Computed values

At the DFT-r2SCAN level, CrZrTi2S6 [R3] shows a shear modulus G of 49.1 GPa, a modulus of elasticity in tension of 125 GPa, a Poisson ratio of 0.27, a ρ of 3.81 g/cm3, a bulk modulus under hydrostatic loading of 88.9 GPa and a universal anisotropy index (5G_V/GR + KV/KR − 6) of 0.26.
According to r²SCAN+rVV10, BaSr5Te6 [C2/m] has a shear modulus G of 22.2 GPa, a modulus of elasticity in tension of 55.3 GPa, a Poisson ratio of 0.24, a ρ of 4.88 g/cm3, a bulk modulus under hydrostatic loading of 35.8 GPa and a universal anisotropy index (5G_V/GR + KV/KR − 6) of 1.1.
At the DFT-r2SCAN level, Ti(AsO4)F [C2/c] shows a shear modulus G of 48.9 GPa, a modulus of elasticity in tension of 117 GPa, a Poisson ratio of 0.20, a ρ of 3.81 g/cm3, a bulk modulus under hydrostatic loading of 48.9 GPa and a universal anisotropy index (5G_V/GR + KV/KR − 6) of 2.5.
At the r²SCAN+rVV10 level, La3AsS2 [Immm] shows a shear modulus G of 45.1 GPa, a modulus of elasticity in tension of 114 GPa, a Poisson ratio of 0.27, a ρ of 5.77 g/cm3, a bulk modulus under hydrostatic loading of 81.2 GPa and a universal anisotropy index (5G_V/GR + KV/KR − 6) of 1.6.
According to r²SCAN+rVV10, BaAg5Se4 [Immm] has a shear modulus G of 14.1 GPa, a modulus of elasticity in tension of 38.8 GPa, a Poisson ratio of 0.38, a ρ of 6.80 g/cm3, a bulk modulus under hydrostatic loading of 51.5 GPa and a universal anisotropy index (5G_V/GR + KV/KR − 6) of 0.96.
At the DFT-r2SCAN level, La5Ir3 [P4/ncc] shows a shear modulus G of 14 GPa and a modulus of elasticity in tension of 39 GPa.
At the r²SCAN+rVV10 level, Zr2AlSi [Amm2] shows a shear modulus G of 81 GPa and a modulus of elasticity in tension of 202 GPa.
According to DFT-r2SCAN, La2Pd6Ga [P-3m1] has a shear modulus G of 37.2 GPa, a modulus of elasticity in tension of 101 GPa, a Poisson ratio of 0.36, a ρ of 9.56 g/cm3, a bulk modulus under hydrostatic loading of 116 GPa and a universal anisotropy index (5G_V/GR + KV/KR − 6) of 0.70.
At the DFT-r2SCAN level, EuPdGa3 [Cmcm] shows a shear modulus G of 43.3 GPa, a modulus of elasticity in tension of 111 GPa, a Poisson ratio of 0.28, a ρ of 8.00 g/cm3, a bulk modulus under hydrostatic loading of 82.5 GPa and a universal anisotropy index (5G_V/GR + KV/KR − 6) of 0.27.
At the DFT-r2SCAN level, La4AuAl3 [P4/mmm] shows a shear modulus G of 18.7 GPa, a modulus of elasticity in tension of 50.3 GPa, a Poisson ratio of 0.35, a ρ of 6.30 g/cm3, a bulk modulus under hydrostatic loading of 54.2 GPa and a universal anisotropy index (5G_V/GR + KV/KR − 6) of 9.0.
According to DFT-r2SCAN, PdIn [P213] has a shear modulus G of 36.3 GPa, a modulus of elasticity in tension of 99.2 GPa, a Poisson ratio of 0.37, a ρ of 10.3 g/cm3, a bulk modulus under hydrostatic loading of 124 GPa and a universal anisotropy index (5G_V/GR + KV/KR − 6) of 0.05.
According to DFT-r2SCAN, Ca2NiCu4Ga3 [P-4m2] has a shear modulus G of 21.2 GPa, a modulus of elasticity in tension of 58.7 GPa, a Poisson ratio of 0.38, a ρ of 5.96 g/cm3, a bulk modulus under hydrostatic loading of 82.9 GPa and a universal anisotropy index (5G_V/GR + KV/KR − 6) of 0.70.
According to DFT-r2SCAN, Ba6PdPtIn [P312] has a shear modulus G of 7.4 GPa, a modulus of elasticity in tension of 19.6 GPa, a Poisson ratio of 0.32, a ρ of 4.70 g/cm3, a bulk modulus under hydrostatic loading of 17.6 GPa and a universal anisotropy index (5G_V/GR + KV/KR − 6) of 0.58.
At the r²SCAN+rVV10 level, C16H12N2S2 [P21/m] shows a shear modulus G of 7.2 GPa, a modulus of elasticity in tension of 18.6 GPa, a Poisson ratio of 0.29, a ρ of 1.59 g/cm3, a bulk modulus under hydrostatic loading of 13.9 GPa and a universal anisotropy index (5G_V/GR + KV/KR − 6) of 5.8.
According to r²SCAN+rVV10, MgHgZn2Se4 [I-42m] has a shear modulus G of 20.6 GPa, a modulus of elasticity in tension of 55.3 GPa, a Poisson ratio of 0.34, a ρ of 5.62 g/cm3, a bulk modulus under hydrostatic loading of 59.0 GPa and a universal anisotropy index (5G_V/GR + KV/KR − 6) of 0.94.
In the lab, ZnSnP2 (I-42d) shows a density of 4.52 g/cm³ (chalcopyrite, 298 K, X-ray) and a bulk modulus of 69.4 GPa (chalcopyrite, 298 K). According to DFT-r2SCAN, chalcopyrite-type ZnSnP2 has a shear modulus G of 43.7 GPa, a modulus of elasticity in tension of 109 GPa, a Poisson ratio of 0.25, a ρ of 4.52 g/cm3, a bulk modulus under hydrostatic loading of 73.6 GPa and a universal anisotropy index (5G_V/GR + KV/KR − 6) of 0.55.
At the DFT-r2SCAN level, ZnScInS4 [Imma] shows a shear modulus G of 33.9 GPa, a modulus of elasticity in tension of 89.0 GPa, a Poisson ratio of 0.31, a ρ of 3.97 g/cm3, a bulk modulus under hydrostatic loading of 79.8 GPa and a universal anisotropy index (5G_V/GR + KV/KR − 6) of 0.51.
At the DFT-r2SCAN level, Sc5Ru4Al [P4/mmm] shows a shear modulus G of 57.1 GPa, a modulus of elasticity in tension of 149 GPa, a Poisson ratio of 0.31, a ρ of 6.43 g/cm3, a bulk modulus under hydrostatic loading of 129 GPa and a universal anisotropy index (5G_V/GR + KV/KR − 6) of 0.20.
At the DFT-r2SCAN level, Zr4Fe2In5 [P2/m] shows a shear modulus G of 55.3 GPa, a modulus of elasticity in tension of 139 GPa, a Poisson ratio of 0.25, a ρ of 7.71 g/cm3, a bulk modulus under hydrostatic loading of 93.8 GPa and a universal anisotropy index (5G_V/GR + KV/KR − 6) of 0.27.
According to r²SCAN+rVV10, Sr3TeS2 [Immm] has a shear modulus G of 30.1 GPa, a modulus of elasticity in tension of 74.1 GPa, a Poisson ratio of 0.23, a ρ of 4.13 g/cm3, a bulk modulus under hydrostatic loading of 46.2 GPa and a universal anisotropy index (5G_V/GR + KV/KR − 6) of 0.67.
According to DFT-r2SCAN, HfRhSi [Pnma] has a shear modulus G of 108 GPa and a modulus of elasticity in tension of 276 GPa.
At the DFT-r2SCAN level, Nb5W4Rh [P4/mmm] shows a shear modulus G of 72.5 GPa, a modulus of elasticity in tension of 198 GPa, a Poisson ratio of 0.36, a ρ of 13 g/cm3, a bulk modulus under hydrostatic loading of 240 GPa and a universal anisotropy index (5G_V/GR + KV/KR − 6) of 0.44.
At the DFT-r2SCAN level, LaSc4 [I4/m] shows a shear modulus G of 17.4 GPa, a modulus of elasticity in tension of 46.2 GPa, a Poisson ratio of 0.33, a ρ of 3.91 g/cm3, a bulk modulus under hydrostatic loading of 45.1 GPa and a universal anisotropy index (5G_V/GR + KV/KR − 6) of 14.
At the DFT-r2SCAN level, Y2Ag2Zn [P4/mbm] shows a shear modulus G of 13.3 GPa, a modulus of elasticity in tension of 37.5 GPa, a Poisson ratio of 0.41, a ρ of 6.66 g/cm3, a bulk modulus under hydrostatic loading of 69.7 GPa and a universal anisotropy index (5G_V/GR + KV/KR − 6) of 0.40.